Simulation summary

Formula	Symmetry	System	Method	AMSET peak σS² along the most favorable axis divided by σS² along the least favorable axis at equal p-type doping and 300 K	Peak p-type ZT at room temperature with an assumed lattice thermal conductivity	Valence-band deformation potential [eV]	ε_inf specified in the AMSET settings	Static dielectric constant εs (AMSET input)
trigonal AgScSe2	P-3m1	temperature: 300, carriers: holes, doping: 19	r2SCAN	1.8	0.08	2.2	10.2	23.4